{"formula": "In2Ca2O5", "sg": "#46", "xc": "PBEsol+D3(BJ)", "unit cell volume [Å³]": 500.9, "number of formula units Z": 4}
{"formula": "Ir2Ti6CdSr7O24", "sg": "#3", "xc": "HSE", "conventional cell volume (40 atoms) [Å³]": 470.8}
{"formula": "Yb3Ag2HgGe3", "sg": "Cm", "xc": "r²SCAN", "unit-cell volume (Z = 4) [Å³]": 760.0}
{"formula": "YSbSe4", "sg": "#62", "xc": "r2SCAN+rVV10", "unit cell volume [Å³]": 649.7, "number of formula units Z": 4}
{"formula": "V3SBr4Cl3", "sg": "#8", "xc": "r2SCAN+U+rVV10", "unit-cell volume [Å³]": 529.8, "number of formula units Z": 2, "volume per atom [Å³]": 24.08}
{"formula": "PaOBr2", "sg": "#160", "xc": "r2SCAN+rVV10", "unit cell volume (hexagonal axes, Z = 3) [Å³]": 283.8}
{"formula": "Eu3Dy2Si3", "sg": "I422", "xc": "r²SCAN", "volume of the conventional unit cell (Z = 20) [Å³]": 4230}
{"formula": "PtSe", "sg": "#166", "xc": "r2SCAN+rVV10", "unit-cell volume (hexagonal axes, Z = 6) [Å³]": 235.8, "volume per atom [Å³]": 19.65}